Calculations on the Co_Pb defect in rock-salt lead telluride with r2SCAN+rVV10 with HSE06 band edges (remark: further charges may be stable) yield a number of unpaired electrons (q = 0) of 3 and a number of unpaired electrons (q = -1) of 2.

Calculations on Mg on Ga's site in LaGaOS2 (Pbcm) with r2SCAN with HSE06 band edges (remark: further charges may be stable) yield a number of unpaired electrons (q = 0) of 1 and a number of unpaired electrons (q = -1) of 0.00.